Calculated properties

HSEsol run on ordered Mg0.5Cd0.5Te0.25S0.75 (No. 5) finished: electronic contribution to the dielectric constant = 4.90, minimum optical phonon frequency at q = 0 = 59 cm⁻¹, maximum zone-center phonon frequency with LO-TO splitting = 387 cm⁻¹
r2SCAN run on Al2O4Zn spinel, at the r2SCAN+D4 geometry finished: electronic contribution to the dielectric constant = 3.22